MS-PBEl run on MoHfGe2 (space group Imm2) finished: unit cell volume (Z = 2) = 143.2 Å³